DFT results

K3Hg2CdF9 (P-3m1) was studied in DFT-HSE06, where its calculated bandgap equals 3.08 eV. Within DFT-HSE06, monoclinic Ti5KSe8 (C2/m, No. 12) is found to have a calculated bandgap of 0.71 eV. Within G0W0 with spin-orbit coupling, triclinic N3H12CsSn4Cl12 (P1, No. 1) is found to have a calculated bandgap of 4.31 eV. Within r²SCANh, HgCr2S4 (Fd-3m) is found to have a calculated bandgap of 1.02 eV. In experiments on it, the optical gap is 1.4 eV (spinel, 298 K). tetragonal Pt8ReO32PS6 (P-4, No. 81) (start: HSE06) was studied in GW (G0W0 from HSE06), where its calculated bandgap equals 2.44 eV. triclinic Mo2NpLi2O10 (P-1, No. 2) was studied in DFT-HSE06, where its calculated bandgap equals 3.85 eV. tetragonal ordered Sn0.125Si0.875 (I-42m, No. 121) (-3% biaxial strain in the (001) plane) was studied in DFT-PBEsol, where its calculated bandgap equals 0.00 eV. Within DFT-r2SCAN, defect chalcopyrite Al2HgSe4 is found to have a calculated bandgap of 1.94 eV. Within HSE12s, a nanosheet of orthorhombic InSn2SbTe5 (Cmc21, No. 36) (1 layer) is found to have a calculated bandgap of 0.93 eV. Within DFT-HSE06, Sr5MnFe4O10 (Fmmm) is found to have a calculated bandgap of 0.92 eV. ilmenite-type TlSbO3 was studied in HSE06+D3, where its calculated bandgap equals 3.35 eV. Within DFT-r2SCAN, NiPt2Zn (Cmmm) is found to have a calculated bandgap of 0.00 eV. The (110) surface of Heusler InPd2Sc (Fm-3m, No. 225) (6.9 Å film) was studied in vdW-DF3-opt1, where its calculated bandgap equals 0.00 eV. Within HISS, hexagonal InAuNb (P63/mmc, No. 194) (on the lattice of NbAuAl) is found to have a calculated bandgap of 0.00 eV. trigonal MnMgF6 (P-31c, No. 163) was studied in r²SCAN+U, where its calculated bandgap equals 3.73 eV. orthorhombic CoMoSi (Pnma, No. 62) was studied in DFT-r2SCAN, where its calculated bandgap equals 0.00 eV.